Simulation summary

Compound, Space group, System, Method, Remark, Lowest stable charge state [e]
ZrSiO4, I41/amd, N on O's site, DFT-HSE06, shallow levels aren't counted, -1
zinc-blende GaAs, F-43m, Mg on Ga's site next to a vacancy of Ga, DFT-HSE06, Mg_Ga–v_Ga can rearrange into a lower defect; shallow levels aren't counted, -4
indium gallium zinc oxide (InGaZnO₄), P2/m, "In vacancy defect (VIn), alloy with ordered site occupancy", DFT-HSE06, shallow levels aren't counted, -3
wurtzite zinc(II) oxide, -, substitutional S impurity at the O site (SO), DFT-HSE06, shallow levels aren't counted, 0
β-trisilicon tetranitride, -, Ge–C defect pair (GeSi–CSi), DFT-HSE06, the host may rearrange around C_Si–Ge_Si(-4); some electrons of C_Si–Ge_Si(-4) may be the host's own; C_Si–Ge_Si(-4) may not be converged; shallow levels aren't counted, -4
monoclinic hafnium dioxide, P2₁/c, Sc–Sc defect pair (ScHf–ScHf), DFT-HSE06, shallow levels aren't counted, -2